When Ga₃InNAs₃ [Amm2] is calculated with PBEsol, the lowest optical phonon at the zone centre (negative if imaginary) is 34.84 cm⁻¹. When a-Ge–Pb–O (28.1 at.% Ge, 7.9 at.% Pb and 64 at.% O) is calculated with r2SCAN+rVV10 (remark: a learned potential made the glass), the electronic dielectric constant is 3.17 and the static dielectric constant is 9.40.